First-principles data

crystal	space group	case	theory	remark	result
BaAg2SnSeS3	P1	N on Se's site	r²SCAN+rVV10 with HSE06 band edges	-	(0/−1) defect level above the top of the valence band 0.04 eV; (0/−1) defect level below the bottom of the conduction band 1.17 eV
BiGaPt2Zr2	I-42d, #122	V_Ga	r²SCAN with HSE06 band edges	further charges may be stable	(0/−1) defect level above the top of the valence band 0.72 eV; (0/−1) defect level below the bottom of the conduction band 0.53 eV; (−1/−2) defect level above the top of the valence band 0.81 eV; (−1/−2) defect level below the bottom of the conduction band 0.44 eV; (−2/−3) defect level above the top of the valence band 0.96 eV; (−2/−3) defect level below the bottom of the conduction band 0.28 eV
Al2CS	P-4m2, #115	V_S	DD-RSH-CAM	further charges may be stable	(+2/+1) defect level above the top of the valence band 1.04 eV; (+2/+1) defect level below the bottom of the conduction band 0.49 eV
lanthanum rhodium oxide	Pnma, #62	N_O, Wyckoff position 8d at (0.2, 0.55, 0.7)	r²SCAN with HSE06 band edges	-	(+1/0) defect level above the top of the valence band 0.79 eV; (+1/0) defect level below the bottom of the conduction band 1.34 eV; (0/−1) defect level above the top of the valence band 1.56 eV; (0/−1) defect level below the bottom of the conduction band 0.57 eV
MoCu2Se4	P-42m, #111	As_Se	r²SCAN+rVV10 with HSE06 band edges	-	(+1/0) defect level above the top of the valence band 0.14 eV; (+1/0) defect level below the bottom of the conduction band 1.21 eV; (0/−1) defect level above the top of the valence band 0.88 eV; (0/−1) defect level below the bottom of the conduction band 0.47 eV
Tl3BS3	P21/m	S on Tl's site, site 4f at 0.28 0.55 0.67	r²SCAN with HSE06 band edges	further charges may be stable	(+1/0) defect level above the top of the valence band 0.76 eV; (+1/0) defect level below the bottom of the conduction band 1.00 eV
hafnium(IV) sulfide	R-3m, #166	V_S	DD-RSH-CAM	further charges may be stable	(+2/+1) defect level above the top of the valence band 1.95 eV; (+2/+1) defect level below the bottom of the conduction band 0.08 eV; (+1/0) defect level above the top of the valence band 2.01 eV; (+1/0) defect level below the bottom of the conduction band 0.02 eV
cadmium germanium nitride	Pna21, #33	Ge_Cd	DD-RSH-CAM	further charges may be stable	(+2/+1) defect level above the top of the valence band 2.46 eV; (+2/+1) defect level below the bottom of the conduction band 0.07 eV; (+1/0) defect level above the top of the valence band 2.51 eV; (+1/0) defect level below the bottom of the conduction band 0.02 eV
wurtzite aluminium nitride	P63mc, #186	Ti_Al	HSE06	-	(+1/0) defect level above the top of the valence band 3.53 eV; (+1/0) defect level below the bottom of the conduction band 2.07 eV; (0/−1) defect level above the top of the valence band 4.88 eV; (0/−1) defect level below the bottom of the conduction band 0.71 eV
Sr5SeS4	C2/m, #12	Se_i	r²SCAN+rVV10 with HSE06 band edges	further charges may be stable	(+2/0) defect level above the top of the valence band 0.52 eV; (+2/0) defect level below the bottom of the conduction band 2.77 eV
Ge2SiO6	C2/c, #15	F_O, at (0.1, 0.17, 0.16), Wyckoff 8f	HSE06	-	(+1/0) defect level above the top of the valence band 3.73 eV; (+1/0) defect level below the bottom of the conduction band 2.17 eV; (0/−1) defect level above the top of the valence band 4.18 eV; (0/−1) defect level below the bottom of the conduction band 1.72 eV
Zn2HgTe3	Cc, #9	V_Te, position 4a, x/a = 0.14, y/b = 0.09, z/c = 0.39	HSE06	-	(+2/0) defect level above the top of the valence band 0.54 eV; (+2/0) defect level below the bottom of the conduction band 0.89 eV; (0/−2) defect level above the top of the valence band 1.06 eV; (0/−2) defect level below the bottom of the conduction band 0.38 eV